Computed values

1. trigonal InAl2P2Bi in P3m1, No. 156: PET-OMAD-S (machine-learned potential) (remark: without LO-TO splitting) top optical phonon 443 cm-1
2. triclinic BaK2HfSe3S in P1, No. 1: DFT (PBEsol) (remark: without LO-TO splitting) top optical phonon 358 cm-1
3. trigonal NiAgAu2In2 in P3m1, No. 156: HSE06 hybrid DFT (remark: without LO-TO splitting) top optical phonon 164 cm-1
4. monoclinic CdSbCl in P2_1/m, No. 11: optB88-vdW (remark: without LO-TO splitting) top optical phonon 194 cm-1